crystal	symmetry	theory	average distance from Ti to its 8 nearest neighbors [Å]	average distance from Nb to its 8 nearest neighbors [Å]
TiNb3Co4Ni2Al2	Cm, no. 8	r²SCAN	2.620	2.646